Calculated properties

SnS (tin monosulfide) [P213]; r²SCAN+rVV10, harmonic, at constant volume; harmonic heat capacity at 298 K by r2SCAN 47.2 J/(mol K); vs observed: SnS (Pnma): heat capacity 49 J/(mol K) (298 K)
double perovskite Sr2AlTaO6 [Fm-3m]; r²SCAN, harmonic, at constant volume; harmonic heat capacity at 298 K by r2SCAN 192 J/(mol K)
NaZnSb [Pbca]; r²SCAN, harmonic, at constant volume; harmonic heat capacity at 298 K by r2SCAN 72.3 J/(mol K)
Ge2 Si13 Ti33 [I422]; r²SCAN, harmonic, at constant volume; harmonic heat capacity at 298 K by r2SCAN 1046 J/(mol K)
Cd4ZnS5 [I-4]; r²SCAN+rVV10, harmonic, at constant volume; harmonic heat capacity at 298 K by r2SCAN 230 J/(mol K)
Bi1 F3 O1 Pb1 [P4/nmm]; r²SCAN, harmonic, at constant volume; harmonic heat capacity at 298 K by r2SCAN 138.0 J/(mol K)
Er1 Li1 S2 [R-3m], element: Li; r²SCAN, harmonic, at constant volume; harmonic heat capacity at 298 K by r2SCAN 92.0 J/(mol K)
As1 I2 Th2 [R-3m]; r²SCAN+rVV10, harmonic, at constant volume; harmonic heat capacity at 298 K by r2SCAN 121.0 J/(mol K)